We ran r²SCAN+rVV10 on orthorhombic ZnYCsSe3 [Cmcm, no. 63] (300 K) and found that its v_median of heat carriers along the axis of smallest κ is 1.1 km s⁻¹ and its median lifetime of heat-carrying phonons along the direction of lowest thermal conductivity is 14 ps.

When trigonal IrMgAgF6 [P-31c, no. 163] (300 K) is calculated with r2SCAN meta-GGA, the v_median of heat carriers along the axis of smallest κ is 1.3 km s⁻¹ and the median lifetime of heat-carrying phonons along the direction of lowest thermal conductivity is 7.1 ps.